At the r2SCAN meta-GGA level, BaSrPd<sub>2</sub>As<sub>4</sub> (Amm2) shows a states at the Fermi level of 0.30 per eV per atom.
According to r²SCAN+rVV10, Cu<sub>2</sub>GeSiTe<sub>4</sub> (Fmm2) has a states at the Fermi level of 0.030 per eV per atom.
At the r2SCAN meta-GGA level, Co2Pd (I4/mmm) shows a states at the Fermi level of 0.80 per eV per atom.
At the r2SCAN meta-GGA level, ScZr<sub>2</sub>Ti (Pmmn) shows a states at the Fermi level of 1.09 per eV per atom.